DFT results

Task: estimate the r²SCAN result for monoclinic molybdenum iron nickel nitride (Mo6Fe3NiN2) (P21).
Answer: energy above hull (E_hull) 39 meV/atom, cohesion energy 5.34 eV per atom, electronic density of states at the Fermi level N(EF) 0.56 per eV per atom, unrenormalized Sommerfeld coefficient γ0 16.0 mJ/(mol K²) and crystal density 9.23 g/cm^3

Task: estimate the r²SCAN result for tetragonal intermetallic Zr9Pd11 (I4/m).
Answer: energy above hull (E_hull) 59 meV/atom, cohesion energy 5.48 eV per atom, electronic density of states at the Fermi level N(EF) 0.70 per eV per atom, unrenormalized Sommerfeld coefficient γ0 33.0 mJ/(mol K²) and crystal density 8.98 g/cm^3

Q: What does r2SCAN+rVV10 give for orthorhombic rubidium uranium zirconium telluride (RbUZrTe5) (Pmma)?
A: The energy above hull (E_hull) is 14 meV/atom, the cohesion energy is 4.22 eV per atom, the electronic density of states at the Fermi level N(EF) is 0.33 per eV per atom, the unrenormalized Sommerfeld coefficient γ0 is 6.32 mJ/(mol K²), the crystal density is 6.40 g/cm^3 and the energy of formation including the spin-orbit interaction is -1.050 eV per atom.

Task: estimate the r²SCAN result for tetragonal intermetallic TiFeCoZn (P-4m2).
Answer: energy above hull (E_hull) 181 meV/atom, cohesion energy 3.98 eV per atom, electronic density of states at the Fermi level N(EF) 0.62 per eV per atom, unrenormalized Sommerfeld coefficient γ0 5.88 mJ/(mol K²) and crystal density 7.48 g/cm^3

Task: estimate the r²SCAN result for orthorhombic intermetallic Sc6NiRh5 (Immm).
Answer: energy above hull (E_hull) 12 meV/atom, cohesion energy 5.63 eV per atom, electronic density of states at the Fermi level N(EF) 0.50 per eV per atom, unrenormalized Sommerfeld coefficient γ0 14.0 mJ/(mol K²) and crystal density 7.11 g/cm^3

Q: What does r²SCAN give for tetragonal yttrium nickel silicide (YNiSi) (I41md)?
A: The energy above hull (E_hull) is 0.0 meV/atom, the cohesion energy is 5.32 eV per atom, the electronic density of states at the Fermi level N(EF) is 0.62 per eV per atom, the unrenormalized Sommerfeld coefficient γ0 is 4.41 mJ/(mol K²) and the crystal density is 5.39 g/cm^3.

Q: What does r²SCAN give for orthorhombic intermetallic MnNi5 (Cmmm)?
A: The energy above hull (E_hull) is 7 meV/atom, the cohesion energy is 4.54 eV per atom, the electronic density of states at the Fermi level N(EF) is 0.63 per eV per atom, the unrenormalized Sommerfeld coefficient γ0 is 8.94 mJ/(mol K²) and the crystal density is 8.80 g/cm^3.

Task: estimate the PBEsol+DMFT result for trigonal hafnium chromium carbide (HfCrC) (P3m1).
Answer: Sommerfeld coefficient γ 13.218 mJ/(mol K²)